Computed values

We ran PBEsol on TiPt4Al [Cmmm] and found that its lowest zone-centre optic mode frequency (negative when imaginary) is 65.80 cm⁻¹. When B substituting for Si at the type-B NiSi2(111)/Si(111) interface (1.95·10¹⁴ at./cm²) is calculated with HSE06 (remark: the Fermi level reaches a band edge; a lone dopant may differ; an idealized interface; the same calculation in r2SCAN failed its lab check), the n-type SBH is 1.14 eV and the p-type SBH is 0.01 eV. We ran r2SCAN on Mg3Nb6O11 [P-3m1] (at 600 K) and found that its 100 × F_cubic/F_harmonic at classical thermal displacements is 18, its percentage contribution of four-phonon processes to the scattering of heat-carrying phonons is 4 and its 100 × κ_C/(κ_P + κ_C) is 6. When electron transport in chalcopyrite In0.5Al0.5As is calculated with HSE06 + spin-orbit coupling, the Seebeck coefficient α for a doping density of 1e+18/cm³ at 300 K is -196 μV K⁻¹, the Seebeck coefficient α for a doping density of 1e+19/cm³ at 300 K is -63 μV K⁻¹ and the Seebeck coefficient α for a doping density of 1e+20/cm³ at 300 K is -49 μV K⁻¹. We ran r2SCAN on Ca3La3Au4 [No. 38] and found that its average Bader volume of Ca is 19.4 Å3, its average Bader volume of La is 25.9 Å3 and its average Bader volume of Au is 37.6 Å3. We ran LDA on FePt5 [No. 189] and found that its density of states N(E) averaged over approximately E_F ± 0.2 eV is 1.081 states/eV per atom, its near-E_F spin polarization is 2.90 % and its largest atomic spin magnetic moment is 3.105 μ_B. We ran TPSSh on AuCoS2 [No. 194] and found that its theoretical bandgap is 0.94 eV. When Ba2Cu3AmO6 [P4/mmm] is calculated with r2SCAN+U, the average Bader charge of Ba is 1.54 e, the average Bader charge of Cu is 0.84 e, the average Bader charge of Am is 2.10 e and the average Bader charge of O is -1.28 e. We ran r2SCAN on CuSbTe [No. 198] and found that its magnitude of e²qQ/h at the Sb site is 258 MHz, its highest nuclear quadrupole resonance frequency of antimony is 77.3 MHz, its V_zz at the Te nucleus is 12.6 ×10²¹ V/m² and its Te-site field-gradient asymmetry parameter is 0.00. When a (001) slab of Sc2FeZnC [No. 123] (top layer half a plane of FeZn, then Sc2C) is calculated with r2SCAN, the surface energy per unit area is 2.02 J/m². When BaCaGe [No. 62] is calculated with r2SCAN, the formation energy is -0.72 eV per atom. When IrPtSn4 [No. 123] is calculated with PET-OMat-S (machine-learned potential), the lowest zone-centre optic mode frequency (negative when imaginary) is 73.67 cm⁻¹. When C12H7Br2N [P21] is calculated with r2SCAN+rVV10, the average Bader charge of C is 0.05 e, the average Bader charge of H is 0.13 e, the average Bader charge of N is -1.34 e and the average Bader charge of Br is -0.11 e. We ran r2SCAN+rVV10 on Rb3Ac2USe6 [C2/m] and found that its atomic volume is 34.8 Å3/atom. We ran r2SCAN+rVV10 on K3NaTh2Se6 [C2/m] and found that its centroid of the occupied Se 4p PDOS (E_VBM = 0) is -1.39 eV. We ran r2SCAN on HfZr2Ni4Bi4 [No. 121] (remark: without LO-TO splitting) and found that its maximum zone-center phonon frequency (no LO-TO splitting) is 220 cm⁻¹.